DFT results

Formula, Symmetry, Case, Functional, Remark, Result
"tetragonal InGaSb₂ (100) [zincblende (110)]/cubic NaF (100), fit 2", -, -, r2SCAN+rVV10 with HSE06 band edges, -, valence offset (film less substrate) 4.91 eV; conduction offset (film less substrate) -3.81 eV
tetragonal NbV₂Sn, "P4/mmm, #123", -, r2SCAN+SOC, -, "orbital moments (spins along c, V) -0.026 μB; orbital moments (spins along a, V) -0.027 μB"
antifluorite Rb2O, Fm-3m, "(110) surface, ending in half a plane of Rb2O over Rb2O", r2SCAN+rVV10, -, filled surface states above valence top 0.17 eV; empty surface states below conduction bottom 0.85 eV; tensile surface stress averaged over directions 0.6 N/m
monoclinic Mg₂Se₃O₈, "C2/c, #15", -, r2SCAN meta-GGA, -, "rms displacement at 298 K (O, a) 0.108 Å; rms displacement at 298 K (O, b) 0.109 Å; rms displacement at 298 K (O, c) 0.098 Å"
hexagonal CoNiCu₂, "P-6m2, #187", "Al_Ni, sublattice concentration 1/9", SOGGA, -, density of states within about 0.4 eV of the Fermi level 0.966 states/eV per atom; spin polarisation near the Fermi level -41.94 %; net spin moment of the cell 14.5 μB; largest spin moment on one atom 1.561 μB
orthorhombic Pd₁₄AuIn, "Amm2, #38", -, r2SCAN meta-GGA, -, field gradient Vzz (In) 2.68 ×10²¹ V/m²; field gradient's asymmetry (In) 0.18; quadrupole coupling size (In) 50.0 MHz; highest NQR line (In) 8.31 MHz
monoclinic CAsF₅N₂OSe₂, "P2₁/c, #14", -, vdW-DF, -, calculated band gap 2.00 eV
CuCdGaS3, Cm, "(010) surface, 3.8 Å film", r2SCAN meta-GGA, -, surface electron affinity 3.46 eV
non-crystalline B₀.₅₄Si₀.₄₆O₁.₇₃, -, -, r2SCAN+rVV10, a learned potential made the glass, density 1.969 g/cm³; Young's modulus 33.271 GPa; mean coordination of the cations 3.450; mean bond length 1.501 Å; formation energy -2.740 eV/atom
tetragonal ordered Rb₂S₀.₅Se₀.₅, "P4/mmm, #123", "biaxial ε_∥ = -1%, (001) plane", PET-MAD-S 1.6+D3(BJ) (machine-learned potential), without LO-TO splitting, highest zone-center phonon 172 cm-1
cubic NbSn, "P2₁3, #198", Mössbauer signal from 119Sn nuclei, r2SCAN meta-GGA, -, isomer shift against CaSnO3 or SnO2 (Sn) 1.74 mm/s; quadrupole splitting (Sn) 1.00 mm/s; field gradient Vzz (Sn) -12.1 ×10²¹ V/m²; field gradient's asymmetry (Sn) 0.00
rhombohedral Sr₃Gd₄O₉, "R3, #146", -, r2SCAN meta-GGA, -, rms displacement along one axis at 0 K (Sr) 0.042 Å; rms displacement along one axis at 0 K (Gd) 0.031 Å; rms displacement along one axis at 0 K (O) 0.063 Å
rhombohedral Rb₂U₃SnS₈, "R3m, #160", -, r2SCAN+rVV10 shifted to the HSE06 gap, -, refractive index at 589 nm (across c) 3.28; refractive index at 589 nm (along c) 2.09
monoclinic SiSSe, "Pm, #6", -, rev-vdW-DF2, -, energy relative to the Pmm2 order -3.777 meV/atom
trigonal BiAlTeO₆, "P-31c, #163", -, r2SCAN meta-GGA, -, rms displacement along one axis at 0 K (Bi) 0.032 Å; rms displacement along one axis at 0 K (Al) 0.044 Å; rms displacement along one axis at 0 K (Te) 0.028 Å; rms displacement along one axis at 0 K (O) 0.054 Å
cubic ordered InSb₀.₂₅As₀.₇₅, "P-43m, #215", "Sb 3d core-level photoemission, reference: antimony, in space group 166", r2SCAN meta-GGA, -, binding energy from the Fermi level 527.16 eV; binding energy shift -1.04 eV; initial state part of the shift -1.25 eV; screening part of the shift 0.20 eV
Cr2Co, Fd-3m, -0.5% biaxial strain in the (111) plane, MEAM (force field), -, lowest optical phonon at the zone centre (negative if imaginary) 383.5 cm⁻¹
monoclinic MnAlB, "C2/m, #12", -, r2SCAN meta-GGA, -, volume 10.4 Å³/atom
rhombohedral LaAlO3, R-3c, Mg on Al's site next to a vacancy of Al, HSE06 hybrid DFT, the host may rearrange around v_Al(-1); a level of Mg_Al–v_Al may be missing, binding energy (positive if they attract) (Mg_Al(-1) + v_Al(-1) → Mg_Al–v_Al(-2)) 0.34 eV
Sr4NCl5, C2/m, -, r2SCAN+rVV10, -, volume 27.7 Å³/atom
monoclinic Y₂Al₃Si₂, "C2/m, #12", -, r2SCAN meta-GGA, "metallic, and in good metals electrons carry most of the heat", electronic thermal conductivity by Wiedemann Franz at 300 K 48 W/(m K); bulk over shear modulus 1.29; longitudinal sound speed 6.89 km/s; transverse sound speed 4.25 km/s; mean sound speed 4.69 km/s; Debye temperature 523 K; minimum lattice thermal conductivity 1.2 W/(m K)
Pd (110) contact to ML MoS₂, -, -, r2SCAN+rVV10, -, unrelaxed work of separation 1.64 J/m²; spacing 2.15 Å; work function of the contact 4.80 eV
triclinic BaPtS₆, "P-1, #2", -, MS2, doubtful: it includes the strain energy of another functional's geometry, formation energy -0.62 eV/atom
orthorhombic Al₂HfO₅, "Cmcm, #63", -, r2SCAN meta-GGA, -, calculated least direct gap 5.82 eV; calculated band gap with spin-orbit coupling 5.82 eV
ErAu–Ge (001) interface, -, -, r2SCAN meta-GGA, -, interface energy 0.14 J/m²
orthorhombic ZnRhF₇, "Imma, #74", -, r2SCAN meta-GGA, -, energy above hull 0.0 meV/atom; cohesive energy 3.35 eV/atom; density 3.82 g/cm³
MnFe2MgN, P4/mmm, -, HSE06 hybrid DFT, -, magnetic moment 1.69 μB/atom
monoclinic BaCaVO(PO₄)₂, "P2₁/c, #14", calculated at 300 K, r2SCAN+U, -, frequency below which heat is carried in 100 nm grains (50%) 55 cm-1; frequency below which heat is carried in 100 nm grains (90%) 334 cm-1
monoclinic C₁₆H₁₆Np, "P2₁/c, #14", -, r2SCAN+rVV10, -, "band centre from the valence band top (filled shells, H 1s) -5.85 eV"
orthorhombic LaMgIrZn₂, "Imm2, #44", -, r2SCAN meta-GGA, -, shear modulus 31.5 GPa; Young's modulus 82.9 GPa; Poisson ratio 0.32; density 8.01 g/cm³; hydrostatic bulk modulus 74.9 GPa; universal anisotropy index 0.20
orthorhombic LaNiZr₂N₄, "Cmcm, #63", -, r2SCAN meta-GGA, -, "electrons per atom (filled shells, Zr 4d) 2.2; band centre from the Fermi level (filled shells, Zr 4d) -3.72 eV; electrons per atom (filled shells, N 2p) 4.1; band centre from the Fermi level (filled shells, N 2p) -3.67 eV"
Cs3Al2P3, P21/m, -, r2SCAN+rVV10, -, formation energy -0.76 eV/atom